{"compound": "tetragonal AgLiIn2Se4", "space_group": "I-4", "method": "MACE-MPA-0 (machine-learned potential)", "cell volume V [Å³]": 447.5, "number of formula units Z": 2}
{"compound": "orthorhombic Ti2Al", "space_group": "Cmcm", "method": "HSE06", "cell volume V [Å³]": 197.0, "number of atoms in the cell": 12}
{"compound": "trigonal Hg2O", "space_group": "P3121", "method": "r²SCAN+rVV10", "cell volume V (9 atoms) [Å³]": 168.0, "volume per atom [Å³]": 18.67}
{"compound": "PS2", "space_group": "P-3m1", "method": "r²SCAN+D3(BJ)", "cell volume V (Z = 1) [Å³]": 53.29}
{"compound": "CuF", "space_group": "F-43m", "method": "PBE+D3", "cell volume V [Å³]": 112.2, "number of formula units Z": 4}
{"compound": "orthorhombic ordered In0.25Ga0.5Al0.25As", "space_group": "Amm2", "method": "PET-MAD-S 1.6 (machine-learned potential)", "cell volume V (16 atoms) [Å³]": 387.1}
{"compound": "LiSbF2Br2", "space_group": "P4mm", "method": "PBE+D3(BJ)", "cell volume V (Z = 1) [Å³]": 117.2}
{"compound": "monoclinic Ni3Pd2Al", "space_group": "C2/m", "method": "EAM (force field)", "cell volume V [Å³]": 161.3, "number of atoms in the cell": 12}
{"compound": "CCl2F2", "space_group": "Fdd2", "method": "r²SCAN+rVV10", "cell volume V (Z = 8) [Å³]": 751.2}
{"compound": "zinc-blende BP", "space_group": "F-43m", "method": "PET-OMAD-S+D3(BJ) (machine-learned potential)", "cell volume V (8 atoms) [Å³]": 90.23}
{"compound": "In3Al3P4As2", "space_group": "P3m1", "method": "GFN1-xTB (tight binding)", "cell volume V (12 atoms) [Å³]": 284.7}
{"compound": "BiOAt", "space_group": "Pnma", "method": "r²SCAN+rVV10", "cell volume V (12 atoms) [Å³]": 326.5, "volume per atom [Å³]": 27.21}
{"compound": "tetragonal LuTaO4", "space_group": "I41md", "method": "r²SCANh", "cell volume V [Å³]": 305.0, "number of formula units Z": 4, "volume per atom [Å³]": 12.71}
{"compound": "tetragonal Mg2TaPd9", "space_group": "P4/mmm", "method": "r²SCAN", "cell volume V (12 atoms) [Å³]": 182.6}
{"compound": "orthorhombic Mg2InSc3Cu6", "space_group": "Immm", "method": "PET-OMat-S (machine-learned potential)", "cell volume V [Å³]": 392.5, "number of formula units Z": 2, "volume per atom [Å³]": 16.35}
{"compound": "tetragonal LuYO2I2", "space_group": "P4mm", "method": "r²SCAN+rVV10", "cell volume V (Z = 1) [Å³]": 138.3}
{"compound": "monoclinic ordered Al0.375Ga0.625P0.375As0.5Sb0.125", "space_group": "Pm", "method": "HSE06", "cell volume V [Å³]": 363.0, "number of atoms in the cell": 16, "volume per atom [Å³]": 22.69}
{"compound": "FeCo3Pt", "space_group": "P21/m", "method": "r²SCAN", "cell volume V (Z = 2) [Å³]": 121.0, "volume per atom [Å³]": 12.10}
{"compound": "monoclinic InGa5TeSe5", "space_group": "Cm", "method": "HSE06+D3", "cell volume V (Z = 2) [Å³]": 646.8}
{"compound": "rock-salt BaS", "space_group": "Fm-3m", "method": "r²SCAN+rVV10", "cell volume V [Å³]": 261.2, "number of formula units Z": 4}
{"compound": "Cd4MnSe2Te3", "space_group": "Imm2", "method": "HSE06", "remark": "not the ground state", "cell volume V (20 atoms) [Å³]": 643.5, "volume per atom [Å³]": 32.17}
{"compound": "BiSbSe4", "space_group": "P-1", "method": "r²SCAN+D3(BJ)", "cell volume V (Z = 2) [Å³]": 345.6}
{"compound": "cubic LaAlO3", "method": "PET-OMAD-S (machine-learned potential)", "cell volume V [Å³]": 54.60, "number of atoms in the cell": 5}
{"compound": "Nb2W2CN", "space_group": "I-4m2", "method": "r²SCAN", "cell volume V (12 atoms) [Å³]": 153.2}